Simulation summary

We ran r2SCAN on the LiNiAu6(1 1 1) surface in Fm-3m, cubic and found that its r²SCAN adsorption energy E_ads of molecularly adsorbed H2 is -0.43 eV.